Calculated properties

compound & symmetry & case & theory & BE relative to the VBM [eV] & core-electron binding energy shift (ΔCEBE) [eV] & initial-state CLS [eV] & final-state relaxation component of ΔBE [eV] \\
\hline
ordered Hf0.5Zr0.5O2 & #115 & oxygen 1s core state, reference: IrO2, in space group 136 & r²SCAN & 527.69 & -2.31 & -3.86 & 1.55 \\